r2SCAN+rVV10 gives CsBaSb (P63/mmc) a conduction-band effective mass parallel to the ab plane of 0.37 m_e and an electron m* (∥ c) of 0.24 m_e.
DFT-r2SCAN predicts that Al₃Au₄Cu₂ (C2/c, monoclinic) has a Cu 3d electron count per atom (filled states) of 9.8, an occupied Cu 3d band center relative to the Fermi level of -3.38 eV, an Au 5d electron count per atom (filled states) of 9.6, an occupied Au 5d band center relative to the Fermi level of -5.51 eV, an Al 3p electron count per atom (filled states) of 2.5 and an occupied Al 3p band center relative to the Fermi level of -4.53 eV.
DFT-r2SCAN gives NiPdRh₄ (P4/mmm, tetragonal) an interband contribution to ε_2 at 3 eV of 15 and an interband contribution to ε_2 at 5 eV of 4.4.
DFT-PBEsol gives Cd₂MgSSe₂ (P3̄m1, trigonal) a calculated energy band gap of 0.31 eV.
DFT (LDA) gives Sb₅ScTe₉ (P3m1, trigonal) (remark: doubtful: the gap is so narrow that the bands may be inverted) a CBM effective mass of 0.15 m_e.
DFT-r2SCAN predicts that AgPt2Cu (Pmmm) has a heat of formation of -0.02 eV atom⁻¹.
DFT-r2SCAN predicts that Rh7Ir2 (P-31m) has a D_calc of 14.75 g/cm^3, an energy above the lowest-energy combination of other phases of 3 meV atom⁻¹, an E_coh per atom of 5.83 eV atom⁻¹ and a DOS at E_F of 1.09 per eV per atom.
DFT-r2SCAN gives AgAlGaZn₂ (P2₁/m, monoclinic) an orbital-resolved DOS at E_F for Ag 4d (eV⁻¹ per Ag atom) of 0.052, an orbital-resolved DOS at E_F for Zn 3d (eV⁻¹ per Zn atom) of 0.007, an orbital-resolved DOS at E_F for Ga 4s (eV⁻¹ per Ga atom) of 0.054, an orbital-resolved DOS at E_F for Ga 4p (eV⁻¹ per Ga atom) of 0.38 and an orbital-resolved DOS at E_F for Al 3p (eV⁻¹ per Al atom) of 0.27.